Calculated properties

Crystal, Space group, Theory, Result, expt.
ClIOPb2, "Cmme, #67", r2SCAN+rVV10, E_above_hull 7 meV/atom; E_coh 3.57 eV atom⁻¹; density 7.32 g/cm3; formation energy with SOC -1.093 eV atom⁻¹, -
K4CdPu3O12, Im-3m, r2SCAN+U, E_above_hull 20 meV/atom; density 6.49 g/cm3, -
ordered Mg0.5Hg0.5S, "R-3m, #166", DFT-r2SCAN, E_above_hull 68 meV/atom; E_coh 2.91 eV atom⁻¹; density 4.97 g/cm3; formation energy with SOC -0.902 eV atom⁻¹, -
Cu2S (dicopper sulfide), "Pnma, #62", DFT-r2SCAN, E_above_hull 31 meV/atom; E_coh 3.77 eV atom⁻¹; density 5.82 g/cm3, "Cu2S (chalcocite, P21/c): density 5.8 g/cm³; Cu2S (phase not stated): cohesive energy 3.55 eV per atom (heats of formation)"
MnNbO4, "C2/m, #12", r2SCAN+U, E_above_hull 27 meV/atom; density 4.56 g/cm3, "MnNbO4 (rutile, P42/mnm): density 5.02 g/cm³ (293 K, pycnometry)"
CaFe4(PO4)4, P1, r2SCAN+U, E_above_hull 74 meV/atom; density 2.78 g/cm3, -
FeLaN5Th2, "I4/mcm, #140", DFT-r2SCAN, E_above_hull 76 meV/atom; E_coh 6.27 eV atom⁻¹; density 9.24 g/cm3; formation energy with SOC -1.332 eV atom⁻¹, -
GdNpO5, "C2/c, #15", DFT-r2SCAN, E_above_hull 27 meV/atom; E_coh 6.30 eV atom⁻¹; density 7.13 g/cm3; formation energy with SOC -3.130 eV atom⁻¹, -
F7LuZr, "P2_1, #4", DFT-r2SCAN, E_above_hull 18 meV/atom; E_coh 5.98 eV atom⁻¹; density 4.92 g/cm3, -
C9H7N3O, "C2/c, #15", r2SCAN+rVV10, E_above_hull 250 meV/atom; E_coh 5.20 eV atom⁻¹; density 1.52 g/cm3, -
F5La3O2, "Pnma, #62", DFT-r2SCAN, E_above_hull 18 meV/atom; E_coh 6.47 eV atom⁻¹; density 5.85 g/cm3, -
CsYGeS3, P21/m, r2SCAN+rVV10, E_above_hull 48 meV/atom; E_coh 4.63 eV atom⁻¹; density 3.70 g/cm3, -
LiSrAgGeS4, I-4, DFT-r2SCAN, E_above_hull 1 meV/atom; E_coh 3.90 eV atom⁻¹; density 3.85 g/cm3, -
GeRb2SSeTe, "C2/m, #12", r2SCAN+rVV10, E_above_hull 8 meV/atom; E_coh 3.30 eV atom⁻¹; density 3.86 g/cm3; formation energy with SOC -0.966 eV atom⁻¹, -
baddeleyite-type tantalum oxide nitride, -, DFT-r2SCAN, E_above_hull 0.0 meV/atom; E_coh 7.37 eV atom⁻¹; density 10.95 g/cm3; formation energy with SOC -2.173 eV atom⁻¹, -
FeKMo2O8, "P-3m1, #164", r2SCAN+U, E_above_hull 0.0 meV/atom; density 3.48 g/cm3, FeKMo2O8 (P-3c1): density 3.36 g/cm³ (directly measured density)